Within PBEsol, CsAuCdSe$_{2}$ (space group Cmme) ((001) biaxial strain, ε = +0.75%) is found to have a lowest q = 0 optical phonon frequency ν$_{opt}$ (minus sign if imaginary) of 27.25 1/cm, an orientationally averaged electronic relative permittivity ε$_{r}$,∞ of 5.939 and a directionally averaged long-wavelength refractive index of 2.437. SrMgSb (space group I4/mmm) (pressurized to 4 GPa) was studied in PBEsol, where its lowest q = 0 optical phonon frequency ν$_{opt}$ (minus sign if imaginary) equals 68.59 1/cm. Within r2SCAN, ZrTi2O6 (space group Cm) (at 5 GPa) is found to have a lowest q = 0 optical phonon frequency ν$_{opt}$ (minus sign if imaginary) of 115.0 1/cm, an orientationally averaged electronic relative permittivity ε$_{r}$,∞ of 5.403 and a directionally averaged long-wavelength refractive index of 2.324. CrB-type nickel monoboride was studied in r2SCAN, where its lowest q = 0 optical phonon frequency ν$_{opt}$ (minus sign if imaginary) equals 204.3 1/cm.